Formula  Symmetry  Case  Method  Result
rhombohedral Al$_4$Hf$_3$C$_6$(10-17) surface  R-3m, no. 166  Al termination above C and C  r2SCAN  Al surface-atom displacement along the outward normal, referenced to the slab center -0.21 Å
orthorhombic Au$_5$TiMg$_4$  Pmmm, no. 47  -  r2SCAN  Ti 3d projected DOS at the Fermi level (states/eV per Ti atom) 1.25; Au 5d projected DOS at the Fermi level (states/eV per Au atom) 0.061